Computed values

Crystal & Symmetry & Method & Theoretical Eg^dir − Eg (DD-RSH-CAM) [eV] \\
\hline
KMgSb & P4/nmm, tetragonal & DD-RSH-CAM with spin-orbit coupling & 0.01 \\
ecandrewsite (zinc metatitanate) & - & DD-RSH-CAM with spin-orbit coupling & 0.02 \\